DFT results

1. cubic Cr3RhN (space group Pm-3m): r2SCAN meta-GGA second-order elastic constant C11 322 GPa, second-order elastic constant C12 80.6 GPa, second-order elastic constant C44 88.1 GPa
2. trigonal FeInF6 (space group P-31c): r2SCAN+U second-order elastic constant C11 63.3 GPa, second-order elastic constant C12 20.3 GPa, second-order elastic constant C13 39.1 GPa, second-order elastic constant C33 111 GPa, second-order elastic constant C44 56.6 GPa, second-order elastic constant C15 7.1 GPa
3. tetragonal manganese gallium oxide (space group I-4): r2SCAN+U second-order elastic constant C16 -2.9 GPa
4. tetragonal Ti2VRh9 (space group P4/mmm): r2SCAN meta-GGA second-order elastic constant C11 401 GPa, second-order elastic constant C12 192 GPa, second-order elastic constant C13 190 GPa, second-order elastic constant C33 400 GPa, second-order elastic constant C44 190 GPa, second-order elastic constant C66 193 GPa
5. orthorhombic BiCuNiO4 (space group Imma): r2SCAN+U second-order elastic constant C11 174 GPa, second-order elastic constant C12 84.4 GPa, second-order elastic constant C13 99.7 GPa, second-order elastic constant C22 252 GPa, second-order elastic constant C23 108 GPa, second-order elastic constant C33 182 GPa
6. Cs5AgO2Se (space group P4/mmm): r2SCAN+rVV10 second-order elastic constant C11 39.6 GPa, second-order elastic constant C12 9.2 GPa, second-order elastic constant C13 16.0 GPa, second-order elastic constant C33 46.5 GPa, second-order elastic constant C44 5.9 GPa, second-order elastic constant C66 5.9 GPa
7. orthorhombic SrPtSb2 (space group Cmcm): r2SCAN+rVV10 second-order elastic constant C11 92.1 GPa, second-order elastic constant C12 53.5 GPa, second-order elastic constant C13 46.7 GPa, second-order elastic constant C22 121 GPa, second-order elastic constant C23 60.6 GPa, second-order elastic constant C33 113 GPa
8. monoclinic CaVSi2O6 (space group C2/c): r2SCAN+U second-order elastic constant C46 -7.4 GPa
9. tetragonal ScIrSi3 (space group I4mm): r2SCAN meta-GGA second-order elastic constant C11 190 GPa, second-order elastic constant C12 91.6 GPa, second-order elastic constant C13 111 GPa, second-order elastic constant C33 269 GPa, second-order elastic constant C44 44.9 GPa, second-order elastic constant C66 39.3 GPa
10. orthorhombic HgBeSe2 (space group Pna21): r2SCAN meta-GGA second-order elastic constant C11 97.4 GPa, second-order elastic constant C12 47.1 GPa, second-order elastic constant C13 34.6 GPa, second-order elastic constant C22 106 GPa, second-order elastic constant C23 39.3 GPa, second-order elastic constant C33 127 GPa
11. zinc-blende AlP (space group F-43m): r2SCAN meta-GGA second-order elastic constant C11 137 GPa, second-order elastic constant C12 67.0 GPa, second-order elastic constant C44 66.8 GPa
12. monoclinic Li4(O2)9 (space group P21/c): r2SCAN meta-GGA second-order elastic constant C44 6.2 GPa, second-order elastic constant C55 6.4 GPa, second-order elastic constant C66 1.6 GPa, second-order elastic constant C15 -0.8 GPa, second-order elastic constant C25 -0.7 GPa, second-order elastic constant C35 -0.4 GPa
13. cubic Ba2BiGaO6 (space group Fm-3m): r2SCAN meta-GGA second-order elastic constant C11 216 GPa, second-order elastic constant C12 96.9 GPa, second-order elastic constant C44 99.1 GPa
14. ZrFeP (space group Pnma): r2SCAN meta-GGA second-order elastic constant C44 116 GPa, second-order elastic constant C55 94.9 GPa, second-order elastic constant C66 143 GPa
15. MgTaMoO6 (space group P42nm): r2SCAN+U second-order elastic constant C11 270 GPa, second-order elastic constant C12 166 GPa, second-order elastic constant C13 134 GPa, second-order elastic constant C33 346 GPa, second-order elastic constant C44 94.6 GPa, second-order elastic constant C66 191 GPa
16. tetragonal Mg2TiIr5B2 (space group P4/mbm): r2SCAN meta-GGA second-order elastic constant C11 374 GPa, second-order elastic constant C12 176 GPa, second-order elastic constant C13 141 GPa, second-order elastic constant C33 481 GPa, second-order elastic constant C44 118 GPa, second-order elastic constant C66 110 GPa